Computed values

| Compound | Space group | Method | AMSET-calculated electron mobility μ_e at 900 K [cm²/(V s)] | Maximum n-type power factor at 900 K (AMSET) [μW/(cm K²)] | AMSET thermopower at n = 10¹⁹ cm⁻³ and T = 900 K [μV/K] | zT_max (n-type, 900 K, assumed κ_lat) | AMSET electron mobility along the second-best axis at 900 K [cm²/(V s)] | 1/τ_POP (electrons, pure crystal, 900 K) [per ps] |
|---|---|---|---|---|---|---|---|---|
| orthorhombic BaCu2Se4Sn | Ama2, No. 40 | AMSET without the carriers' screening of phonons (r2SCAN's bands fitted to HSE06's, with spin-orbit coupling) | 16 | 6.1 | -365 | 0.46 | 16 | 168.8 |